First-principles data

With r2SCAN+rVV10, we obtain for amorphous As34Te66 (remark: a learned potential made the glass; this method failed its lab check; its conductivities tend to be low) a κAF at 100 K of 0.124 W m-1 K-1, a κAF at 150 K of 0.128 W m-1 K-1, a κAF at 200 K of 0.130 W m-1 K-1, a κAF at 250 K of 0.131 W m-1 K-1, a κAF at 400 K of 0.132 W m-1 K-1 and a κAF at 500 K of 0.132 W m-1 K-1. Calculations on non-crystalline Y–O–Al–Si (6.6 at.% Y, 63.6 at.% O, 11.9 at.% Al and 17.9 at.% Si) with r2SCAN+rVV10 (remark: a learned potential made the glass; this method failed its lab check; its conductivities tend to be low) yield a κAF at 600 K of 1.05 W m-1 K-1. Calculations on non-crystalline Zr–Al–O (21.7 at.% Zr, 13.9 at.% Al and 64.3 at.% O) with r2SCAN+rVV10 (remark: a learned potential made the glass; this method failed its lab check; its conductivities tend to be low) yield a κAF at 100 K of 0.475 W m-1 K-1, a κAF at 150 K of 0.708 W m-1 K-1, a κAF at 200 K of 0.880 W m-1 K-1, a κAF at 250 K of 1.00 W m-1 K-1, a κAF at 400 K of 1.20 W m-1 K-1 and a κAF at 500 K of 1.27 W m-1 K-1. Calculations on non-crystalline Ta–Al–O (25.4 at.% Ta, 4.5 at.% Al and 70.1 at.% O) with r2SCAN+rVV10 (remark: a learned potential made the glass; this method failed its lab check; its conductivities tend to be low) yield a κAF at 100 K of 0.353 W m-1 K-1, a κAF at 150 K of 0.472 W m-1 K-1, a κAF at 200 K of 0.558 W m-1 K-1, a κAF at 250 K of 0.622 W m-1 K-1, a κAF at 400 K of 0.736 W m-1 K-1 and a κAF at 500 K of 0.775 W m-1 K-1. Calculations on non-crystalline SiB1.474C2.789 (density 2.455 g/cm³) with r2SCAN+rVV10 (remark: a learned potential made the glass; this method failed its lab check; its conductivities tend to be low) yield a κAF at 600 K of 1.70 W m-1 K-1. With r2SCAN+rVV10, we obtain for non-crystalline Si–Y–O–N (22.9 at.% Si, 14.6 at.% Y, 51.8 at.% O and 10.6 at.% N) (remark: a learned potential made the glass; this method failed its lab check; its conductivities tend to be low) a κAF at 600 K of 0.918 W m-1 K-1. Calculations on non-crystalline Zn–In–Mg–O (38.3 at.% Zn, 6.3 at.% In, 3.9 at.% Mg and 51.6 at.% O) with r2SCAN+rVV10 (remark: a learned potential made the glass; this method failed its lab check; its conductivities tend to be low) yield a κAF at 100 K of 0.476 W m-1 K-1, a κAF at 150 K of 0.606 W m-1 K-1, a κAF at 200 K of 0.693 W m-1 K-1, a κAF at 250 K of 0.752 W m-1 K-1, a κAF at 400 K of 0.839 W m-1 K-1 and a κAF at 500 K of 0.864 W m-1 K-1. With r2SCAN+rVV10, we obtain for non-crystalline Si–Zr–Mg–O–N (25.6 at.% Si, 7.4 at.% Zr, 5.8 at.% Mg, 39.8 at.% O and 21.4 at.% N) (remark: a learned potential made the glass; this method failed its lab check; its conductivities tend to be low) a κAF at 600 K of 1.18 W m-1 K-1. Calculations on amorphous Si22Sb12Se39Te27 with r2SCAN+rVV10 (remark: a learned potential made the glass; this method failed its lab check; its conductivities tend to be low) yield a κAF at 600 K of 0.126 W m-1 K-1. Calculations on amorphous Si41Na32Al27 oxide with r2SCAN+rVV10 (remark: a learned potential made the glass; this method failed its lab check; its conductivities tend to be low) yield a κAF at 600 K of 0.965 W m-1 K-1. With r2SCAN+rVV10, we obtain for non-crystalline Sn–Zn–O (24 at.% Sn, 14.1 at.% Zn and 62 at.% O) (remark: a learned potential made the glass; this method failed its lab check; its conductivities tend to be low) a κAF at 600 K of 0.915 W m-1 K-1. Calculations on non-crystalline BCN:H (27 at.% B, 23 at.% C, 19 at.% N and 31 at.% H, density 2.721 g/cm³) with r2SCAN+rVV10 (remark: a learned potential made the glass; the glass is under strong stress; this method failed its lab check; its conductivities tend to be low) yield a κAF at 100 K of 0.439 W m-1 K-1, a κAF at 150 K of 0.809 W m-1 K-1, a κAF at 200 K of 1.16 W m-1 K-1, a κAF at 250 K of 1.47 W m-1 K-1, a κAF at 400 K of 2.11 W m-1 K-1 and a κAF at 500 K of 2.37 W m-1 K-1. Calculations on non-crystalline SiCN:H (35 at.% Si, 11 at.% C, 33 at.% N and 21 at.% H, density 2.278 g/cm³) with r2SCAN+rVV10 (remark: a learned potential made the glass; this method failed its lab check; its conductivities tend to be low) yield a κAF at 100 K of 0.359 W m-1 K-1, a κAF at 150 K of 0.555 W m-1 K-1, a κAF at 200 K of 0.702 W m-1 K-1, a κAF at 250 K of 0.811 W m-1 K-1, a κAF at 400 K of 1.00 W m-1 K-1 and a κAF at 500 K of 1.07 W m-1 K-1. Calculations on non-crystalline GeAsTeSe (atomic ratio Ge:As:Te:Se = 22:14:11:53) with r2SCAN+rVV10 (remark: a learned potential made the glass; this method failed its lab check; its conductivities tend to be low) yield a κAF at 600 K of 0.141 W m-1 K-1. Calculations on non-crystalline Si–Al–Zn–La–O (17.7 at.% Si, 9.4 at.% Al, 6 at.% Zn, 4.5 at.% La and 62.3 at.% O) with r2SCAN+rVV10 (remark: a learned potential made the glass; this method failed its lab check; its conductivities tend to be low) yield a κAF at 100 K of 0.395 W m-1 K-1, a κAF at 150 K of 0.540 W m-1 K-1, a κAF at 200 K of 0.642 W m-1 K-1, a κAF at 250 K of 0.715 W m-1 K-1, a κAF at 400 K of 0.842 W m-1 K-1 and a κAF at 500 K of 0.885 W m-1 K-1. Calculations on an amorphous solid of 66.7% SiO2, 33.3% PbO by moles with r2SCAN+rVV10 (remark: a learned potential made the glass; this method failed its lab check; its conductivities tend to be low) yield a κAF at 600 K of 0.626 W m-1 K-1. Calculations on amorphous Si81Y14Al5 oxynitride with 19% N with r2SCAN+rVV10 (remark: a learned potential made the glass; this method failed its lab check; its conductivities tend to be low) yield a κAF at 100 K of 0.401 W m-1 K-1, a κAF at 150 K of 0.577 W m-1 K-1, a κAF at 200 K of 0.704 W m-1 K-1, a κAF at 250 K of 0.797 W m-1 K-1, a κAF at 400 K of 0.966 W m-1 K-1 and a κAF at 500 K of 1.03 W m-1 K-1. With r2SCAN+rVV10, we obtain for non-crystalline InSbTe (atomic ratio In:Sb:Te = 14:10:76) (remark: a learned potential made the glass; this method failed its lab check; its conductivities tend to be low) a κAF at 600 K of 0.139 W m-1 K-1. With r2SCAN+rVV10, we obtain for non-crystalline AsSe4 (remark: a learned potential made the glass; this method failed its lab check; its conductivities tend to be low) a κAF at 100 K of 0.126 W m-1 K-1, a κAF at 150 K of 0.133 W m-1 K-1, a κAF at 200 K of 0.136 W m-1 K-1, a κAF at 250 K of 0.137 W m-1 K-1, a κAF at 400 K of 0.139 W m-1 K-1 and a κAF at 500 K of 0.140 W m-1 K-1. Calculations on non-crystalline Hf–Ta–Lu–O (14.3 at.% Hf, 10 at.% Ta, 9 at.% Lu and 66.8 at.% O) with r2SCAN+rVV10 (remark: a learned potential made the glass; this method failed its lab check; its conductivities tend to be low) yield a κAF at 600 K of 0.891 W m-1 K-1. Calculations on amorphous Sb32Si7Te61 with r2SCAN+rVV10 (remark: a learned potential made the glass; this method failed its lab check; its conductivities tend to be low) yield a κAF at 100 K of 0.138 W m-1 K-1, a κAF at 150 K of 0.143 W m-1 K-1, a κAF at 200 K of 0.145 W m-1 K-1, a κAF at 250 K of 0.146 W m-1 K-1, a κAF at 400 K of 0.147 W m-1 K-1 and a κAF at 500 K of 0.148 W m-1 K-1. Calculations on non-crystalline SnGeSiS (atomic ratio Sn:Ge:Si:S = 9:50:11:30) with r2SCAN+rVV10 (remark: a learned potential made the glass; this method failed its lab check; its conductivities tend to be low) yield a κAF at 600 K of 0.276 W m-1 K-1. With r2SCAN+rVV10, we obtain for amorphous Ta50Ti30Bi20 oxide (remark: a learned potential made the glass; this method failed its lab check; its conductivities tend to be low) a κAF at 600 K of 0.863 W m-1 K-1. With r2SCAN+rVV10, we obtain for non-crystalline B–Si–Na–O (27.7 at.% B, 8.7 at.% Si, 3.2 at.% Na and 60.5 at.% O) (remark: a learned potential made the glass; this method failed its lab check; its conductivities tend to be low) a κAF at 100 K of 0.329 W m-1 K-1, a κAF at 150 K of 0.440 W m-1 K-1, a κAF at 200 K of 0.527 W m-1 K-1, a κAF at 250 K of 0.597 W m-1 K-1, a κAF at 400 K of 0.748 W m-1 K-1 and a κAF at 500 K of 0.816 W m-1 K-1.